Calculated properties

compound & space group & theory & result \\
\hline
Pd₂PtAl & No. 123 & r2SCAN meta-GGA & lowest optical phonon at the zone centre (negative if imaginary) 97.71 cm⁻¹; mean linear thermal expansion coefficient at 300 K 10.67 10⁻⁶/K; mean Grüneisen parameter at 300 K 2.366; heat capacity at constant pressure at 300 K 96.72 J/(mol K); entropy at 298.15 K 137.20 J/(mol K) \\
RbNbO3 & Cc & r2SCAN, harmonic & ratio of the lowest phonon gap's upper edge to its lower (1 if there is no gap) by r2SCAN 1.19; zero-point energy by r2SCAN 58.7 meV per atom; vibrational entropy at 298 K by r2SCAN 119.0 J/(mol K) \\